Calculated properties

crystal & space group & theory & remark & e$_{31}$ component of the piezoelectric stress tensor [C m⁻²] & e$_{32}$ component of the piezoelectric stress tensor [C m⁻²] & e$_{33}$ component of the piezoelectric stress tensor [C m⁻²] & e$_{35}$ component of the piezoelectric stress tensor [C m⁻²] \\
\hline
Mg$_2$TeSe & Cm, No. 8 & r2SCAN+rVV10 and r2SCAN & signs depend on the cell's orientation & 0.10 & -0.18 & 0.10 & -0.12 \\